r2SCAN meta-GGA gives Sc3Ag2Zn2 [I4mm] a density of 6.15 g/cm³, an energy above competing phases of 44 meV/atom, a cohesive energy of 3.28 eV/atom and a states at Fermi level of 0.49 per eV per atom.
r2SCAN+rVV10 predicts that Cd5Se4S [Imm2] has a density of 5.46 g/cm³, an energy above competing phases of 3 meV/atom and a cohesive energy of 2.79 eV/atom.
r2SCAN meta-GGA predicts that Be3P2 [P63/mmc] has a density of 2.16 g/cm³, an energy above competing phases of 92 meV/atom and a cohesive energy of 3.87 eV/atom. Experimentally, Be3P2 (cubic, Ia-3) has a density of 2.24 g/cm³ (298 K).
r2SCAN meta-GGA predicts that Fe3Sn [Pm-3n] has a density of 8.397 g/cm³, a mean distance to the nearest neighbour of 2.490 Å, a lattice constant a of 4.838 Å and a mean distance from the Fe site to its 14 nearest neighbours of 2.811 Å.
r2SCAN meta-GGA predicts that Al2FeTa [C2/m] has a density of 8.42 g/cm³, an energy above competing phases of 66 meV/atom, a cohesive energy of 5.23 eV/atom and a states at Fermi level of 0.19 per eV per atom.
r2SCAN+rVV10 predicts that In3Se4 [R-3m] has a density of 6.20 g/cm³, an energy above competing phases of 12 meV/atom, a cohesive energy of 3.32 eV/atom and a states at Fermi level of 0.14 per eV per atom.
r2SCAN+rVV10 predicts that melt-quenched amorphous InZnWOx (In:Zn:W = 66:18:16) (remark: a learned potential made the glass) has a density of 6.852 g/cm³, a Young's modulus of 97.246 GPa, a mean coordination of the cations of 5.366, a mean bond length of 2.085 Å and a formation energy of -1.867 eV/atom.
r2SCAN+rVV10 gives Er5Al [P-62m] a density of 8.84 g/cm³ and a states at Fermi level of 1.26 per eV per atom.
r2SCAN meta-GGA predicts that Mg2CaTe3 [Immm] has a density of 4.587 g/cm³, a mean distance to the nearest neighbour of 2.976 Å, a lattice constant a of 4.290 Å, a lattice constant b of 6.162 Å, a lattice constant c of 12.91 Å and a mean distance from the Te site to its 6 nearest neighbours of 3.055 Å.
r2SCAN+rVV10 predicts that CuSe [P63mc] (spin-paired calculation) has a density of 5.98 g/cm³, a cohesive energy of 3.57 eV/atom and a states at Fermi level of 0.707 per eV per atom. As measured, CuSe (P63/mmc) has a cohesive energy of 603 kJ/mol (heats of formation). As measured, CuSe (klockmannite, P63/mmc) has a density of 6.122 g/cm³ (298 K, X-ray density).
r2SCAN meta-GGA predicts that CuRu15Ti16 [Fm-3m] has a density of 8.44 g/cm³, an energy above competing phases of 13 meV/atom, a cohesive energy of 6.20 eV/atom and a states at Fermi level of 0.32 per eV per atom.
r2SCAN meta-GGA predicts that Co3Ir [P-6m2] has a density of 12.84 g/cm³, an energy above competing phases of 63 meV/atom, a cohesive energy of 5.26 eV/atom and a states at Fermi level of 0.82 per eV per atom.
r2SCAN+rVV10 predicts that melt-quenched amorphous InSnZnWOx (In:Sn:Zn:W = 50:25:19:6) (remark: a learned potential made the glass) has a density of 6.652 g/cm³, a Young's modulus of 98.180 GPa, a mean coordination of the cations of 5.436, a mean bond length of 2.092 Å and a formation energy of -1.779 eV/atom.
r2SCAN meta-GGA gives Gd4O5 [Immm] a density of 9.12 g/cm³, an energy above competing phases of 168 meV/atom, a cohesive energy of 6.64 eV/atom and a states at Fermi level of 0.14 per eV per atom.
GGA-PBEsol gives Ru2Mn [P-3m1] (remark: not the ground state) a density of 10.91 g/cm³, a mean distance to the nearest neighbour of 2.494 Å, a lattice constant a of 4.150 Å, a lattice constant c of 2.622 Å and a mean distance from the Ru site to its 8 nearest neighbours of 2.602 Å.
r2SCAN+rVV10 gives melt-quenched amorphous AlHfLaOx (Al:Hf:La = 40:38:22) (remark: a learned potential made the glass) a density of 6.62 g/cm³.
a learned potential predicts that amorphous Al55Si45 oxynitride with 33% N has a density of 2.810 g/cm³, a number density of 83.633 atoms/nm³ and a mean coordination of the cations of 4.151.
r2SCAN meta-GGA gives a-Zr–Ta–Si (55 at.% Zr, 25 at.% Ta and 20 at.% Si) (remark: a learned potential made the glass) a density of 8.344 g/cm³, a mean coordination of 12.04, a mean bond length of 3.059 Å and a formation energy of -0.223 eV/atom.
r2SCAN meta-GGA predicts that FeCr3 [Cmmm] (remark: elastically unstable) has a density of 6.80 g/cm³.
r2SCAN+rVV10 predicts that AlMgAsSe [R3m] has a density of 3.51 g/cm³, an energy above competing phases of 67 meV/atom and a cohesive energy of 3.80 eV/atom.
r2SCAN meta-GGA gives Nb8Re2O7 [P4/mmm] a density of 9.33 g/cm³, an energy above competing phases of 91 meV/atom, a cohesive energy of 6.88 eV/atom and a states at Fermi level of 0.44 per eV per atom.
r2SCAN meta-GGA predicts that TaCs2Cl6 [P-3m1] has a density of 4.029 g/cm³, a mean distance to the nearest neighbour of 2.681 Å, a lattice constant a of 7.224 Å, a lattice constant c of 6.014 Å and a mean distance from the Cl site to its first shell of neighbours of 2.412 Å.
r2SCAN meta-GGA gives ZnMgCd2STe3 [Cm] a density of 4.957 g/cm³, a mean distance to the nearest neighbour of 2.653 Å, a lattice constant a of 30.03 Å, a lattice constant b of 4.405 Å, a lattice constant c of 7.637 Å and a β of the conventional cell of 104.7 °.
r2SCAN meta-GGA predicts that VTaO3F4 [P3m1] has a density of 4.41 g/cm³, an energy above competing phases of 16 meV/atom and a cohesive energy of 5.80 eV/atom.
r2SCAN meta-GGA predicts that Zn5Ca2Ge [Cmcm] has a density of 5.18 g/cm³, an energy above competing phases of 39 meV/atom, a cohesive energy of 2.29 eV/atom and a states at Fermi level of 0.52 per eV per atom.
r2SCAN+U gives ZnCs4P2 [R-3m] a density of 3.62 g/cm³ and an energy above competing phases of -119 meV/atom.
r2SCAN meta-GGA gives NbAs3O8 [Pc] a density of 5.07 g/cm³, an energy above competing phases of 85 meV/atom and a cohesive energy of 4.79 eV/atom.
r2SCAN meta-GGA gives Mn2SrGe [Pmmn] a density of 4.76 g/cm³, an energy above competing phases of 340 meV/atom, a cohesive energy of 3.12 eV/atom and a states at Fermi level of 0.70 per eV per atom.
r2SCAN+rVV10 gives amorphous Si52B34Mg14 oxide (remark: a learned potential made the glass) a density of 2.287 g/cm³, a Young's modulus of 55.050 GPa, a mean coordination of the cations of 3.740, a mean bond length of 1.620 Å and a formation energy of -2.810 eV/atom.
r2SCAN+rVV10 gives amorphous Hf68La19Al7Zr6 oxide (remark: a learned potential made the glass) a density of 8.291 g/cm³, a Young's modulus of 130.812 GPa, a mean coordination of the cations of 6.426, a mean bond length of 2.179 Å and a formation energy of -3.711 eV/atom.
r2SCAN meta-GGA gives V2AgAsO8 [P-3m1] a density of 4.24 g/cm³.
r2SCAN meta-GGA predicts that MgCaTe2 [R-3m] has a density of 4.521 g/cm³, a mean distance to the nearest neighbour of 3.045 Å, a lattice constant a of 4.356 Å, a lattice constant c of 21.43 Å and a mean distance from the Te site to its 6 nearest neighbours of 3.087 Å.